In2Ga2As3F3 (R3)
functional: LDA
unit cell volume (hexagonal axes, Z = 3): 650.3 Å³

β-cristobalite SiO2 (I-42d)
functional: BEEF-vdW
cell volume: 181.3 Å³
number of atoms in the cell: 12
volume per atom: 15.10 Å³

Zr6BI12 (R-3)
functional: r2SCAN+rVV10
cell volume (hexagonal axes, Z = 3): 1858 Å³

AgNiF3 (P63/mmc)
functional: PBE
volume of the unit cell (10 atoms): 138.8 Å³

In3GaP2As2 (Pm)
functional: PBEsol
unit-cell volume: 203.2 Å³
number of atoms in the cell: 8

rutile ZnF2
functional: PBEsol
volume of the conventional unit cell (6 atoms): 69.95 Å³

Fe2O2(CO3) (Amm2)
functional: PBE
unit cell volume: 246.7 Å³
number of formula units Z: 2
volume per atom: 15.42 Å³

LuGaO3 (R3c)
functional: MACE-MPA-0+D3(BJ) (machine-learned potential)
unit cell volume (hexagonal axes, 30 atoms): 340.0 Å³
volume per atom: 11.33 Å³

epsilon-FeSi-type NiSi
functional: LDA
unit cell volume: 86.85 Å³
number of atoms in the cell: 8

K3NaH4 (Cmmm)
functional: r²SCAN
volume of the conventional unit cell: 326.2 Å³
number of formula units Z: 2

LiFeCl3 (P63/mmc)
functional: PBE
conventional cell volume (10 atoms): 311.5 Å³

AgAl7 (P4/mmm)
functional: PET-OMAD-S (machine-learned potential)
unit cell volume (8 atoms): 130.2 Å³

K2NaIrF6 (Fm-3m)
functional: r²SCAN
unit-cell volume: 588.4 Å³
number of atoms in the cell: 40

3R-AgAlO2
functional: PBEsol
conventional cell volume (hexagonal axes): 132.4 Å³
number of formula units Z: 3

VAlO3 (R-3)
functional: HSE06
unit cell volume (hexagonal axes, Z = 6): 278.6 Å³

HfMoSn (I4/mmm)
functional: rev-vdW-DF2
cell volume V (12 atoms): 254.2 Å³

MgZnO2 (C2/m)
functional: LDA
cell volume: 221.3 Å³
number of formula units Z: 6

Hf6ZrTiPd4 (I4mm)
functional: HSE06
conventional cell volume: 458.8 Å³
number of atoms in the cell: 24

Sr2CaI6 (C2/m)
functional: r2SCAN+D3(BJ)
unit-cell volume (18 atoms): 797.0 Å³

FeCN2 (P-6m2)
functional: PET-OMat-S (machine-learned potential)
conventional cell volume: 85.08 Å³
number of atoms in the cell: 8

Ti4CN3 (C2/m)
functional: PET-MAD-S 1.6 (machine-learned potential)
conventional cell volume: 155.6 Å³
number of atoms in the cell: 16
volume per atom: 9.726 Å³

Bi2I3Cl3 (C2/c)
functional: LDA
conventional cell volume: 1136 Å³
number of atoms in the cell: 32

GeZrO3 (Amm2)
functional: MACE-MPA-0 (machine-learned potential)
cell volume: 147.7 Å³
number of atoms in the cell: 10

Mg20BeSe20S (P1)
functional: HSEsol
unit cell volume (Z = 1): 1057 Å³